Within Boltzmann equation in PET-OMat, on a structure that the potential relaxed and DFT didn't, Ni₃Mg₂O₆ [C2, No. 5] (temperature: 300) (remark: without scattering by spins) is found to have a bb component of the lattice thermal conductivity tensor at 300 K (BTE with MLIP force constants) of 5.20 W m⁻¹ K⁻¹.